ReAlSi in I4mm was studied in r²SCAN with the gap of HSE06, with independent particles, where its film k at 365 nm equals 0.98 and its film refractive index at 365 nm equals 5.01.